Calculated properties

When cubic BaS(100) on a cubic ZrO₂(111) substrate is calculated with r2SCAN+rVV10, the W_sep is 0.631 J/m², the minimum interfacial distance is 2.66 Å and the interface dipole is -1.40 eV.
When cubic NaCl(100) on a tetragonal LaOCl(001) substrate is calculated with r2SCAN+rVV10, the W_sep is 0.488 J/m², the minimum interfacial distance is 2.62 Å and the interface dipole is -0.805 eV.
We ran r2SCAN+rVV10 on ζ-Fe2N-type W₂C(010) on an orthorhombic Ca₂Ga₂O₅(010) substrate (remark: this method failed a lab check: work of separation) and found that its W_sep is 2.42 J/m².
We ran r2SCAN+rVV10 on a film of Tl(0001) on Ga₂O₃(100) (β-gallia type) (remark: this method failed a lab check: a work of adhesion's change between two substrates) and found that its W_sep is 0.540 J/m², its work of adhesion W_ad (at most 2γ_metal) is 0.538 J/m² and its angle of contact is 81.5 °.
When hexagonal WC(101̄0) on a face-centered cubic Al(100) substrate is calculated with r2SCAN+rVV10, the W_sep is 4.37 J/m², the minimum interfacial distance is 2.08 Å and the work function difference (film minus the substrate) is 1.22 eV.
We ran r2SCAN+rVV10 on B1 LaBi(100) on a rhombohedral BaSnF₆(101̄0) substrate (remark: this method failed a lab check: work of separation) and found that its W_sep is 0.672 J/m².
When tetragonal WSi₂(001) on a cubic AlP(110) substrate is calculated with r2SCAN+rVV10 (remark: this method failed a lab check: work of separation), the W_sep is 1.80 J/m².
When a film of Al₃Sc(111) on Ta-terminated TaN(0001) (ε-TaN type) is calculated with r2SCAN+rVV10 (remark: this method failed its lab check), the W_sep is 4.51 J/m², the work of adhesion W_ad (at most 2γ_metal) is 3.00 J/m² and the angle of contact is 0 °.
We ran r2SCAN+rVV10 on P6/mmm TaB2(10-12) on P63/mmc Zr2InN(10-10), fit 4 and found that its W_sep is 2.11 J/m², its minimum interfacial distance is 2.53 Å and its work function difference (film minus the substrate) is 0.412 eV.
When a film of Pt(111) on C40-structured TaSi₂(112̄1) is calculated with r2SCAN+rVV10 (remark: this method failed its lab check), the W_sep is 4.80 J/m², the work of adhesion W_ad (at most 2γ_metal) is 4.20 J/m² and the angle of contact is 0 °.
When Fm-3m Ar(100) on P42/mbc PdSe(001) is calculated with r2SCAN+rVV10, the W_sep is 0.190 J/m², the minimum interfacial distance is 2.92 Å and the interface dipole is -0.418 eV.
We ran r2SCAN+rVV10 on tetragonal Y₂BiO₂(103) on a face-centered cubic Th(111) substrate and found that its W_sep is 1.47 J/m², its minimum interfacial distance is 2.22 Å and its work function difference (film minus the substrate) is -0.02 eV.
When P42/mnm MgF2(100) on Pm-3m SrMnO3(110) is calculated with r2SCAN+rVV10, the W_sep is 1.61 J/m², the minimum interfacial distance is 1.96 Å and the interface dipole is 1.06 eV.
When P6/mmm CoSn(10-10) on Fm-3m CaO(100) is calculated with r2SCAN+rVV10 (remark: this method failed a lab check: work of separation), the W_sep is 1.00 J/m².
We ran r2SCAN+rVV10 on cubic Si(111) on a rhombohedral IrF₃(0001) substrate and found that its W_sep is 4.04 J/m² and its minimum interfacial distance is 1.66 Å.
When tetragonal Sn(110) on a hexagonal MoTe₂(0001) substrate is calculated with r2SCAN+rVV10 (remark: this method failed a lab check: work of separation), the W_sep is 0.37 J/m².
We ran r2SCAN+rVV10 on a film of AgMg(110) on β-NaFeO2-structured MgSiN₂(100) (remark: this method failed its lab check) and found that its W_sep is 1.79 J/m², its work of adhesion W_ad (at most 2γ_metal) is 1.79 J/m² and its angle of contact is 50 °.
When V(110) on Al-ended Ti3AlC2(0001) (312 MAX structure) is calculated with r2SCAN+rVV10, the W_sep is 3.95 J/m², the work of adhesion W_ad (at most 2γ_metal) is 3.95 J/m², the angle of contact is 69.4 ° and the metal–substrate distance is 2.12 Å.
When cuprite Cu₂O(111) on a cubic MgAl₂O₄(111) substrate, coincidence cell 2 is calculated with r2SCAN+rVV10, the W_sep is 2.34 J/m², the minimum interfacial distance is 1.75 Å and the interface dipole is 2.82 eV.
When TiN(001) on K-ended KMgF3(001) (cubic perovskite structure) is calculated with r2SCAN+rVV10 (remark: the interface didn't stay intact; this method failed a lab check: a work of adhesion's change between two substrates), the W_sep is 0.34 J/m², the work of adhesion W_ad (at most 2γ_metal) is 0.34 J/m² and the angle of contact is 144 °.
We ran r2SCAN+rVV10 on R-3m AgInO2(11-20) on P63/mmc WS2(0001) and found that its W_sep is 0.48 J/m², its minimum interfacial distance is 2.84 Å and its interface dipole is 0.23 eV.
We ran r2SCAN+rVV10 on orthorhombic PbO(100) on an orthorhombic perovskite GdGaO₃(110) substrate and found that its W_sep is 0.46 J/m², its minimum interfacial distance is 2.23 Å and its interface dipole is -0.79 eV.
We ran r2SCAN+rVV10 on orthorhombic PtSi(101) on a hexagonal Hf(0001) substrate and found that its W_sep is 4.26 J/m², its minimum interfacial distance is 2.59 Å and its work function difference (film minus the substrate) is 0.44 eV.
We ran r2SCAN+rVV10 on body-centered cubic Li(110) on a hexagonal ScTe(101̄1) substrate and found that its W_sep is 1.22 J/m², its minimum interfacial distance is 2.71 Å and its work function difference (film minus the substrate) is -0.31 eV.
We ran r2SCAN+rVV10 on cubic BP(110) on a TiO₂(101) (I4₁/amd) substrate and found that its W_sep is 0.911 J/m², its minimum interfacial distance is 1.46 Å and its interface dipole is 0.291 eV.
We ran r2SCAN+rVV10 on P42/mnm IrO2(100) on Pnma TiSi(001) and found that its W_sep is 3.90 J/m², its minimum interfacial distance is 1.70 Å and its work function difference (film minus the substrate) is 2.31 eV.
When Pnna BiNbO4(010) on P-4m2 Si3Ge(112) [diamond structure (110)] is calculated with r2SCAN+rVV10, the W_sep is 1.61 J/m², the minimum interfacial distance is 1.64 Å and the interface dipole is -2.84 eV.
When orthorhombic GeSe(100) on a cubic PbSe(110) substrate, coincidence cell 3 is calculated with r2SCAN+rVV10, the W_sep is 0.474 J/m², the minimum interfacial distance is 2.96 Å and the interface dipole is 0.193 eV.
We ran r2SCAN+rVV10 on a film of Au(111) on cubic perovskite-structured SrVO₃(110) and found that its W_sep is 0.79 J/m², its work of adhesion W_ad (at most 2γ_metal) is 0.79 J/m², its angle of contact is 111 ° and its metal–substrate distance is 2.22 Å.
We ran r2SCAN+rVV10 on P63/mmc MoTe2(0001) on Fm-3m LiCl(100) and found that its W_sep is 0.231 J/m², its minimum interfacial distance is 3.60 Å and its interface dipole is -0.0482 eV.
We ran r2SCAN+rVV10 on Cu(111) on WO3(010) (monoclinic tungsten trioxide structure) (remark: this method failed a lab check: a work of adhesion's change between two substrates) and found that its W_sep is 0.78 J/m², its work of adhesion W_ad (at most 2γ_metal) is 0.78 J/m² and its angle of contact is 126 °.
We ran r2SCAN+rVV10 on face-centered cubic Au(100) on a monoclinic HfO₂(111̄) substrate (remark: this method failed a lab check: work of separation) and found that its W_sep is 0.85 J/m².